Calculated properties

r2SCAN+rVV10 run on rubidium hydrogen sulfide (RbSH) in R3m, no. 160 finished: H quadrupolar coupling constant CQ (absolute value) = 0.159 MHz, highest pure quadrupole resonance frequency of hydrogen = 0.119 MHz, EFG Vzz (S) = 20.0 ×10²¹ V/m², electric field gradient asymmetry η at the sulfur nucleus = 0.00, S quadrupolar coupling constant CQ (absolute value) = 33.6 MHz, highest pure quadrupole resonance frequency of sulfur = 16.8 MHz